We ran hybrid DFT (HSE06) on SnVO4 (Cmmm) (remark: without scattering by spins) and found that its a-axis lattice thermal conductivity at 300 K (BTE, HSE06) is 18.37 W/(m·K), its BTE-calculated LTC along the b axis at 300 K using HSE06 is 12.94 W/(m·K), its lattice part of the thermal conductivity parallel to c at 300 K (Boltzmann transport theory, HSE06 hybrid DFT) is 24.07 W/(m·K), its average isotopically pure lattice thermal conductivity at 300 K (BTE, HSE06) is 18.74 W/(m·K) and its BTE-calculated κ_latt in the direction of easiest heat flow at 300 K (DFT-HSE06) is 24.07 W/(m·K).